DFT results

## CsAcTe₄ [P4/nbm]
r2SCAN+rVV10 results
E_form: -1.2 eV per atom

## HfAg₂Zn₉ [R3̄m]
DFT (r2SCAN) results
E_form: -0.1 eV per atom

## Li₃Mn₅Cr₃O₁₆ [Cm]
r2SCAN+U results
E_form: -2.1 eV per atom

## RhPd₂ [Immm]
DFT (r2SCAN) results
E_form: 0.1 eV per atom

## Mg3IrPt2 [Cmmm]
DFT (r2SCAN) results
E_form: -0.7 eV per atom

## C₃₂H₃₀Cl₂N₆Pd [C2]
r2SCAN+rVV10 results
E_form: 0.0 eV per atom

## HfCuGaAl [Pmmm]
DFT (LDA) results
E_form: -0.4 eV per atom

## Zr₂SnSSe₅ [P3m1]
r2SCAN+D3(BJ) results
E_form: -1.2 eV per atom

## NbPt₅ [Cmmm]
DFT (r2SCAN) results
E_form: -0.5 eV per atom

## Ca₂Pt₄SnGe₃ [P4̄m2]
DFT (r2SCAN) results
E_form: -0.8 eV per atom

## La₂NiCu₃Sn₄ [P4̄m2]
DFT (r2SCAN) results
E_form: -0.5 eV per atom

## NaAgCdPbO₄ [I4̄]
SevenNet-l3i5 (machine-learned potential) results
E_form: -0.8 eV per atom

## KCa₇GaSn₆Te₇O₄₂ [P3]
r2SCAN+rVV10 results
E_form: -2.0 eV per atom

## ZrSnS₂Se₂ [Cm]
DFT (LDA) results
remark: doubtful: it includes the strain energy of another functional's geometry
E_form: -0.9 eV per atom

## K3CdPu2O9 [Cm]
r2SCAN+U results
E_form: -2.2 eV per atom

## Al₀.₇₅Ga₁.₂₅O₃ [R3̄c], random mixed crystal
DFT (r2SCAN) results
E_form: -2.5 eV per atom

## chalcopyrite CdSiAs2 [I-42d]
revTPSS results
E_form: -0.1 eV per atom
experimental value: formation enthalpy -74.5 kJ/mol

## Na₂PbI₄ [Cmmm]
PET-OMat-S (machine-learned potential) results
E_form: -1.1 eV per atom

## TaCoNiSi₃ [R3m]
SOGGA results
remark: doubtful: it includes the strain energy of another functional's geometry
E_form: -0.5 eV per atom

## ScCuSi [P-62m]
MS1 results
remark: doubtful: it includes the strain energy of another functional's geometry
E_form: -0.6 eV per atom

## Ce₆BeO₁₂ [R3̄]
DFT (PBEsol) results
E_form: -3.2 eV per atom

## K₂EuNb₂O₇ [I4/mmm]
DFT (r2SCAN) results
E_form: -2.9 eV per atom

## La2Rh4FeP3 [P-4m2]
revTPSS results
remark: doubtful: it includes the strain energy of another functional's geometry
E_form: -1.0 eV per atom

## BaHfP₂ [R3̄m]
SevenNet-0 (machine-learned potential) results
E_form: -1.1 eV per atom

## InN
optB88-vdW results
E_form: 0.0 eV per atom
experimental value: formation enthalpy -4.8 kcal/mol (298 K)

## TlNpCl₆ [P3̄1c]
r2SCAN+rVV10 results
E_form: -1.7 eV per atom

## MgZn₃Ge₂O₈ [R3̄m]
GAM results
remark: doubtful: it includes the strain energy of another functional's geometry
E_form: -1.5 eV per atom

## Rb₃La₂PuSe₆ [C2/m]
r2SCAN+rVV10 results
E_form: -2.0 eV per atom

## Ti₂SiGe [Pmmm]
hybrid DFT (HSE06) results
E_form: -0.5 eV per atom

## Cu₄Zn₂SiGeS₄Te₄ [Amm2]
DFT (LDA) results
remark: doubtful: it includes the strain energy of another functional's geometry
E_form: -0.3 eV per atom

## Ag₂CuAlTe₄ [I4̄]
PET-MAD-S 1.6 (machine-learned potential) results
E_form: -0.2 eV per atom

## HfIrIn₅ [P4/mmm]
optB88-vdW results
remark: doubtful: it includes the strain energy of another functional's geometry
E_form: -0.1 eV per atom